DFT results

- Be1 Hf1 Ir1 (space group #62): r²SCAN cell volume 173.6 Å³, number of formula units Z 4, volume per atom 14.47 Å³
- ordered Hf0.75Zr0.25O2 (space group #6): GGA-PBEsol unit cell volume 116.8 Å³, number of atoms in the cell 12
- Cr2 Ga1 S8 Ti2 (space group #44): r²SCAN volume of the unit cell (Z = 2) 490.9 Å³
- In3 Mg3 Ni1 Pt2 (space group #189): r²SCAN volume of the conventional unit cell (9 atoms) 161.5 Å³
- beta-NaFeO2: vdW-DF-cx unit cell volume (16 atoms) 216.0 Å³, volume per atom 13.50 Å³
- spinel CdCo2O4: r²SCAN unit cell volume 580.7 Å³, number of atoms in the cell 56, volume per atom 10.37 Å³
- Ga2 In1 Ti1 (space group #123): AM05 unit cell volume 68.09 Å³, number of atoms in the cell 4
- Br2 Cl2 Cs2 Mg1 (space group #139): r²SCAN unit cell volume (Z = 2) 472.5 Å³
- Heusler CrFe2Si: GGA-PBEsol unit cell volume (16 atoms) 168.8 Å³
- Cs2 Cu1 H1 S2 (space group #11): r²SCAN volume of the conventional unit cell 393.5 Å³, number of formula units Z 2
- AgAlPt3O8 (space group R3m): MACE-MPA-0+D3(BJ) (machine-learned potential) cell volume V (hexagonal axes, 39 atoms) 461.4 Å³
- Ag8Cu7Al16RhS32 (space group P-42m): r2SCANh volume of the conventional unit cell 1270 Å³, number of atoms in the cell 64, volume per atom 19.84 Å³
- Au1 Ga1 S2 (space group #122): HSEsol unit-cell volume 328.8 Å³, number of formula units Z 4
- Mo1 O4 Se1 (space group #65): GGA-PBEsol (remark: not the ground state) unit cell volume (Z = 2) 137.5 Å³
- Cs2 F4 O1 Ti1 (space group #129): r2SCAN+rVV10 unit cell volume (Z = 2) 337.3 Å³
- Co2 Cr2 Nb3 V1 (space group #65): PET-OMat-S (machine-learned potential) unit-cell volume 447.5 Å³, number of atoms in the cell 32
- Ag1 As1 Cu2 Se4 (space group #121): r²SCAN unit-cell volume 364.2 Å³, number of formula units Z 2, volume per atom 22.76 Å³
- Ge1 Pd3 Pt3 Si2 (space group #174): SevenNet-0 (machine-learned potential) unit cell volume 136.2 Å³, number of atoms in the cell 9
- Ir: GGA-PBE conventional cell volume 58.11 Å³, number of atoms in the cell 4
- ScGaN2 (space group R-3m): SevenNet-0+D3(BJ) (machine-learned potential) conventional cell volume (hexagonal axes) 124.3 Å³, number of formula units Z 3
- Bi1 O4 P1 (space group #88): r²SCAN cell volume (Z = 4) 282.0 Å³
- Cu1 Sb3 Zr2 (space group #115): GGA-PBEsol unit cell volume 128.4 Å³, number of atoms in the cell 6, volume per atom 21.40 Å³
- WGeTa (space group I4mm): SevenNet-l3i5 (machine-learned potential) cell volume (Z = 2) 98.61 Å³
- In1 Se1 (space group #216): PBE+D3(BJ) cell volume V 275.1 Å³, number of formula units Z 4